DFT results

Mg2Rh5InSi2 (P4/mbm, no. 127) | r2SCAN | plasma energy: 3.92 eV | vF,rms: 5.79 ×10⁵ m/s | λ × ρ0: 19.2 ×10⁻¹⁶ Ω m² | lowest Drude plasma frequency: 2.23 eV | max. plasma freq.: 6.01 eV | ρ0λ along the best axis: 8.39 ×10⁻¹⁶ Ω m²